Computed values

According to r²SCAN, Mn4Co5Ga (P4/mmm) has a plasma frequency of 3.13 eV, a rms Fermi velocity of 2.65 ×10⁵ m/s, a resistivity times mean free path of 15.6 ×10⁻¹⁶ Ω m², a lowest plasma frequency of 0.30 eV, a highest plasma frequency of 3.83 eV and a resistivity times mean free path along best axis of 10.4 ×10⁻¹⁶ Ω m². At the r²SCAN level, orthorhombic Ti2Ni2Ga (Immm) shows a plasma frequency of 3.73 eV, a rms Fermi velocity of 3.00 ×10⁵ m/s, a resistivity times mean free path of 11.4 ×10⁻¹⁶ Ω m², a lowest plasma frequency of 2.82 eV, a highest plasma frequency of 4.38 eV and a resistivity times mean free path along best axis of 9.18 ×10⁻¹⁶ Ω m². According to r²SCAN, tetragonal ZrIr2Pd (P4/mmm) has a plasma frequency of 5.60 eV, a rms Fermi velocity of 5.58 ×10⁵ m/s, a resistivity times mean free path of 9.26 ×10⁻¹⁶ Ω m², a lowest plasma frequency of 4.99 eV, a highest plasma frequency of 5.88 eV and a resistivity times mean free path along best axis of 8.51 ×10⁻¹⁶ Ω m². At the r²SCAN level, tetragonal Mg2Ru5SnSi2 (P4/mbm) shows a plasma frequency of 3.68 eV, a rms Fermi velocity of 3.61 ×10⁵ m/s, a resistivity times mean free path of 16.2 ×10⁻¹⁶ Ω m², a lowest plasma frequency of 2.83 eV, a highest plasma frequency of 4.95 eV and a resistivity times mean free path along best axis of 9.38 ×10⁻¹⁶ Ω m². At the r²SCAN level, monoclinic Fe2SbTe3 (Pm) shows a plasma frequency of 0.72 eV, a rms Fermi velocity of 2.13 ×10⁵ m/s, a resistivity times mean free path of 233 ×10⁻¹⁶ Ω m², a lowest plasma frequency of 0.48 eV, a highest plasma frequency of 0.82 eV and a resistivity times mean free path along best axis of 167 ×10⁻¹⁶ Ω m². According to r²SCAN, triclinic Ag5Zn2Ga2 (P-1) has a plasma frequency of 6.97 eV, a rms Fermi velocity of 10.5 ×10⁵ m/s, a resistivity times mean free path of 11.4 ×10⁻¹⁶ Ω m², a lowest plasma frequency of 6.43 eV, a highest plasma frequency of 7.66 eV and a resistivity times mean free path along best axis of 9.36 ×10⁻¹⁶ Ω m². At the r²SCAN level, Sc6NiP2 (P-62m) shows a plasma frequency of 2.31 eV, a rms Fermi velocity of 2.57 ×10⁵ m/s, a resistivity times mean free path of 24.4 ×10⁻¹⁶ Ω m², a lowest plasma frequency of 1.49 eV, a highest plasma frequency of 3.40 eV and a resistivity times mean free path along best axis of 11.5 ×10⁻¹⁶ Ω m². According to r²SCAN, orthorhombic Ba8AgAu2N (Cmmm) has a plasma frequency of 1.66 eV, a rms Fermi velocity of 2.30 ×10⁵ m/s, a resistivity times mean free path of 45.4 ×10⁻¹⁶ Ω m², a lowest plasma frequency of 1.54 eV, a highest plasma frequency of 1.83 eV and a resistivity times mean free path along best axis of 37.3 ×10⁻¹⁶ Ω m². According to r²SCAN, tetragonal ZrTiSi (P4/nmm) has a plasma frequency of 2.67 eV, a rms Fermi velocity of 3.24 ×10⁵ m/s, a resistivity times mean free path of 23.9 ×10⁻¹⁶ Ω m², a lowest plasma frequency of 2.35 eV, a highest plasma frequency of 2.82 eV and a resistivity times mean free path along best axis of 22.5 ×10⁻¹⁶ Ω m². According to r²SCAN, MgIrB (P6222) has a plasma frequency of 2.02 eV, a rms Fermi velocity of 2.90 ×10⁵ m/s, a resistivity times mean free path of 38.3 ×10⁻¹⁶ Ω m², a lowest plasma frequency of 2.00 eV, a highest plasma frequency of 2.04 eV and a resistivity times mean free path along best axis of 37.4 ×10⁻¹⁶ Ω m². According to r²SCAN, SrCuIn (P21/m) has a plasma frequency of 3.90 eV, a rms Fermi velocity of 5.41 ×10⁵ m/s, a resistivity times mean free path of 18.8 ×10⁻¹⁶ Ω m², a lowest plasma frequency of 2.67 eV, a highest plasma frequency of 4.61 eV and a resistivity times mean free path along best axis of 13.7 ×10⁻¹⁶ Ω m². At the r²SCAN level, tetragonal Ba5Mg4Ag (P4/mmm) shows a plasma frequency of 3.52 eV, a rms Fermi velocity of 4.62 ×10⁵ m/s, a resistivity times mean free path of 19.6 ×10⁻¹⁶ Ω m², a lowest plasma frequency of 3.06 eV, a highest plasma frequency of 3.74 eV and a resistivity times mean free path along best axis of 16.8 ×10⁻¹⁶ Ω m². At the r2SCAN+rVV10 level, orthorhombic Cs2NiMnS4 (Fddd) shows a plasma frequency of 1.79 eV, a rms Fermi velocity of 3.18 ×10⁵ m/s, a resistivity times mean free path of 52.4 ×10⁻¹⁶ Ω m², a lowest plasma frequency of 0.07 eV, a highest plasma frequency of 3.06 eV and a resistivity times mean free path along best axis of 18.0 ×10⁻¹⁶ Ω m². At the r²SCAN level, tetragonal Rh3PdAl4 (P4/mmm) shows a plasma frequency of 4.70 eV, a rms Fermi velocity of 6.11 ×10⁵ m/s, a resistivity times mean free path of 15.9 ×10⁻¹⁶ Ω m², a lowest plasma frequency of 4.30 eV, a highest plasma frequency of 5.41 eV and a resistivity times mean free path along best axis of 13.8 ×10⁻¹⁶ Ω m². According to r²SCAN, monoclinic LaMg9Pd3 (C2/m) has a plasma frequency of 3.63 eV, a rms Fermi velocity of 4.55 ×10⁵ m/s, a resistivity times mean free path of 18.8 ×10⁻¹⁶ Ω m², a lowest plasma frequency of 3.38 eV, a highest plasma frequency of 4.05 eV and a resistivity times mean free path along best axis of 16.3 ×10⁻¹⁶ Ω m². At the r2SCAN+rVV10 level, orthorhombic Sr4Rh (Cmce) shows a plasma frequency of 2.56 eV, a rms Fermi velocity of 3.99 ×10⁵ m/s, a resistivity times mean free path of 30.8 ×10⁻¹⁶ Ω m², a lowest plasma frequency of 2.48 eV, a highest plasma frequency of 2.65 eV and a resistivity times mean free path along best axis of 29.5 ×10⁻¹⁶ Ω m². At the r²SCAN level, Ca3Pd4Ge4 (Immm) shows a plasma frequency of 4.23 eV, a rms Fermi velocity of 5.85 ×10⁵ m/s, a resistivity times mean free path of 16.8 ×10⁻¹⁶ Ω m², a lowest plasma frequency of 3.03 eV, a highest plasma frequency of 4.98 eV and a resistivity times mean free path along best axis of 12.4 ×10⁻¹⁶ Ω m². According to r²SCAN, cubic HfFeIrSn (F-43m) has a plasma frequency of 3.02 eV, a rms Fermi velocity of 4.12 ×10⁵ m/s and a resistivity times mean free path of 22.8 ×10⁻¹⁶ Ω m². At the r²SCAN level, tetragonal Pr2Ni2In (P4/mbm) shows a plasma frequency of 3.54 eV, a rms Fermi velocity of 4.05 ×10⁵ m/s, a resistivity times mean free path of 16.9 ×10⁻¹⁶ Ω m², a lowest plasma frequency of 3.18 eV, a highest plasma frequency of 4.17 eV and a resistivity times mean free path along best axis of 13.2 ×10⁻¹⁶ Ω m². According to r²SCAN, Nb12SnSb3 (Pmmm) has a plasma frequency of 2.37 eV, a rms Fermi velocity of 2.28 ×10⁵ m/s, a resistivity times mean free path of 23.9 ×10⁻¹⁶ Ω m², a lowest plasma frequency of 2.20 eV, a highest plasma frequency of 2.50 eV and a resistivity times mean free path along best axis of 22.6 ×10⁻¹⁶ Ω m². According to r²SCAN, rhombohedral La4Rh3 (R-3m) has a plasma frequency of 3.09 eV, a rms Fermi velocity of 5.21 ×10⁵ m/s, a resistivity times mean free path of 28.6 ×10⁻¹⁶ Ω m², a lowest plasma frequency of 2.65 eV, a highest plasma frequency of 3.29 eV and a resistivity times mean free path along best axis of 25.5 ×10⁻¹⁶ Ω m². According to r²SCAN, orthorhombic WMoCo6 (Pmm2) has a plasma frequency of 2.68 eV, a rms Fermi velocity of 2.05 ×10⁵ m/s, a resistivity times mean free path of 16.1 ×10⁻¹⁶ Ω m², a lowest plasma frequency of 2.41 eV, a highest plasma frequency of 3.01 eV and a resistivity times mean free path along best axis of 13.1 ×10⁻¹⁶ Ω m². According to r²SCAN, Ba3CuSn3 (C2/m) has a plasma frequency of 1.64 eV, a rms Fermi velocity of 2.85 ×10⁵ m/s, a resistivity times mean free path of 57.3 ×10⁻¹⁶ Ω m², a lowest plasma frequency of 0.76 eV, a highest plasma frequency of 2.41 eV and a resistivity times mean free path along best axis of 30.8 ×10⁻¹⁶ Ω m². At the r²SCAN level, Ti4C2Se (Cmcm) shows a plasma frequency of 2.75 eV, a rms Fermi velocity of 2.45 ×10⁵ m/s, a resistivity times mean free path of 17.3 ×10⁻¹⁶ Ω m², a lowest plasma frequency of 2.27 eV, a highest plasma frequency of 3.34 eV and a resistivity times mean free path along best axis of 11.6 ×10⁻¹⁶ Ω m². At the r²SCAN level, orthorhombic GaSn5 (Cmmm) shows a plasma frequency of 9.91 eV, a rms Fermi velocity of 13.8 ×10⁵ m/s, a resistivity times mean free path of 7.19 ×10⁻¹⁶ Ω m², a lowest plasma frequency of 9.50 eV, a highest plasma frequency of 10.39 eV and a resistivity times mean free path along best axis of 6.63 ×10⁻¹⁶ Ω m². According to r²SCAN, orthorhombic ScZr2Ni4Si4 (Immm) has a plasma frequency of 2.36 eV, a rms Fermi velocity of 2.23 ×10⁵ m/s, a resistivity times mean free path of 24.7 ×10⁻¹⁶ Ω m², a lowest plasma frequency of 1.65 eV, a highest plasma frequency of 2.77 eV and a resistivity times mean free path along best axis of 17.0 ×10⁻¹⁶ Ω m². According to r²SCAN, orthorhombic Y3PdCu2 (Cmmm) has a plasma frequency of 4.73 eV, a rms Fermi velocity of 5.16 ×10⁵ m/s, a resistivity times mean free path of 12.3 ×10⁻¹⁶ Ω m², a lowest plasma frequency of 4.16 eV, a highest plasma frequency of 5.19 eV and a resistivity times mean free path along best axis of 10.3 ×10⁻¹⁶ Ω m². At the r²SCAN level, orthorhombic CaYPt (Pnma) shows a plasma frequency of 1.99 eV, a rms Fermi velocity of 2.19 ×10⁵ m/s, a resistivity times mean free path of 30.0 ×10⁻¹⁶ Ω m², a lowest plasma frequency of 1.83 eV, a highest plasma frequency of 2.23 eV and a resistivity times mean free path along best axis of 25.8 ×10⁻¹⁶ Ω m². At the r²SCAN level, tetragonal Ti2MnCoRh2Ga2 (P-4m2) shows a plasma frequency of 2.62 eV, a rms Fermi velocity of 3.23 ×10⁵ m/s, a resistivity times mean free path of 25.5 ×10⁻¹⁶ Ω m², a lowest plasma frequency of 2.58 eV, a highest plasma frequency of 2.64 eV and a resistivity times mean free path along best axis of 24.9 ×10⁻¹⁶ Ω m². At the r²SCAN level, tetragonal PdPt2Ag (P4/mmm) shows a plasma frequency of 6.51 eV, a rms Fermi velocity of 5.05 ×10⁵ m/s, a resistivity times mean free path of 6.79 ×10⁻¹⁶ Ω m², a lowest plasma frequency of 6.03 eV, a highest plasma frequency of 6.74 eV and a resistivity times mean free path along best axis of 6.51 ×10⁻¹⁶ Ω m². According to r2SCAN+rVV10, monoclinic Sc4PI5 (C2/m) has a plasma frequency of 1.81 eV, a rms Fermi velocity of 3.25 ×10⁵ m/s, a resistivity times mean free path of 53.6 ×10⁻¹⁶ Ω m², a lowest plasma frequency of 0.47 eV, a highest plasma frequency of 3.03 eV and a resistivity times mean free path along best axis of 20.1 ×10⁻¹⁶ Ω m². According to r²SCAN, hexagonal Ti4SnBiN2 (P-6m2) has a plasma frequency of 4.85 eV, a rms Fermi velocity of 4.76 ×10⁵ m/s, a resistivity times mean free path of 10.9 ×10⁻¹⁶ Ω m², a lowest plasma frequency of 2.99 eV, a highest plasma frequency of 5.55 eV and a resistivity times mean free path along best axis of 8.18 ×10⁻¹⁶ Ω m².